First-principles data

## Al3BSb3As (Amm2)
r2SCAN results
unit cell volume: 398.3 Å³
number of formula units Z: 2